{"compound": "MgHgZn2S4", "space_group": "No. 121", "system": "substitutional Fe on the Mg site, at the allowed chemical potentials that minimize its formation energy", "method": "r²SCAN with HSE06 band edges", "formation energy with Fermi level at valence band top (charge +2) [eV]": -0.48, "formation energy with Fermi level at valence band top (charge +1) [eV]": -1.07, "formation energy with Fermi level at valence band top (charge 0) [eV]": 0.16, "formation energy with Fermi level at valence band top (charge -1) [eV]": 2.92}